- C10H10Br2Cu2N2 (space group P-1, No. 2): r2SCAN with spin–orbit coupling r2SCAN gap with SOC 0.96 eV
- Li5SbS4 (space group Immm, No. 71): r2SCAN with spin–orbit coupling r2SCAN gap with SOC 1.51 eV
- ZrW2O8 (space group Pmn21, No. 31): r2SCAN with spin–orbit coupling r2SCAN gap with SOC 3.90 eV; vs lab value: ZrW2O8 (P213): band gap = 4.0 eV (powder)
- C3H14N2O11S2U (space group P-1, No. 2): r2SCAN with spin–orbit coupling r2SCAN gap with SOC 2.36 eV